formula & space group & functional & unit cell volume [Å³] & number of atoms in the cell \\
\hline
AsInPbCl$_6$ & P312 & PBEsol & 276.3 & 9 \\